crystal, symmetry, case, functional, "r2SCAN electron-phonon resistivity at room temperature, SOC-corrected where applicable [uOhm cm]", "electronic mean free path ℓ at room temperature from r²SCAN, with any spin–orbit coupling correction included [nm]"
orthorhombic TiAlGe, Cmcm, spin-orbit: if heavy, "phonons alone in r2SCAN, at 300 K", 17.86, 9.3
orthorhombic Sc4N3, Cmmm, spin-orbit: if heavy, "phonons alone in r2SCAN, at 300 K", 24.55, 7.7